Calculations on HgMgTe2 (P-4m2) with PBEsol yield a cell volume V of 135.6 Å³ and a number of formula units Z of 1.
Calculations on GeMoSe5 (P-1) with r2SCAN+rVV10 yield a volume of the conventional unit cell (56 atoms) of 1451 Å³.
With r2SCAN+rVV10, we obtain for CI2La2 (P-3m1) a volume of the conventional unit cell (Z = 1) of 158.2 Å³.
Calculations on GeSSb4Te6 (P-3m1) with LDA yield a unit cell volume (12 atoms) of 350.3 Å³.